DFT results

Calculations on Ba1 In1 Te2 (space group P2<sub>1</sub>/c) with HSE yield a calculated E<sub>gap</sub> of 0.0 eV.
Calculations on ordered PuI<sub>0.5</sub>Cl<sub>1.5</sub> (space group C2/m) with r²SCAN+rVV10 yield a Pu–Cl nearest-neighbor distance of 2.80 Å and a Pu–I nearest-neighbor distance of 3.19 Å.
With r²SCAN with the coupling to phonons, we obtain for C2 Nb1 Zr1 (space group R-3m) (spin-orbit: if heavy) a γ (r2SCAN, with SOC correction if any) of 4.67 mJ/(mol K²).
Calculations on ordered Ag<sub>2</sub>Ga<sub>2.5</sub>Al<sub>0.5</sub> (space group P2/m) with r²SCAN yield a n(Ag 4d) per atom summed over filled states of 9.8, an occupied Ag 4d band centre relative to E<sub>F</sub> of -5.29 eV, a n(Ga 4s) per atom summed over filled states of 1.3, an occupied Ga 4s band centre relative to E<sub>F</sub> of -6.09 eV, a n(Ga 4p) per atom summed over filled states of 2.2 and an occupied Ga 4p band centre relative to E<sub>F</sub> of -3.88 eV.
Calculations on Br2 Ca1 Cl1 K1 (space group Cmcm) with TASK yield a directional harmonic mean hole mass ⟨1/m<sub>h</sub>*⟩⁻¹ of 1.629 m₀.
Calculations on B2 HfCo (space group Pm-3m) with r²SCAN yield a root-mean-square displacement of Hf along one axis at 298 K of 0.062 Å and a root-mean-square displacement of Co along one axis at 298 K of 0.071 Å.
With PET-OMat-S (machine-learned potential), we obtain for CsRbZn2Bi2 (space group P-3m1) a single-crystal elastic constant C44 of 7.33 GPa, a Poisson's ratio (Voigt–Reuss–Hill average) of 0.228, a longitudinal sound velocity v<sub>l</sub> (polycrystalline) of 2.531 km s⁻¹, a polycrystalline transverse sound velocity of 1.502 km s⁻¹ and a Debye characteristic temperature from elastic data of 145.1 K.
With HSE, we obtain for Ag1 Ga1 Sn1 Y1 (space group Pmmm) (remark: doubtful: it includes the strain energy of another functional's geometry) a formation energy per atom of -0.5 eV per atom.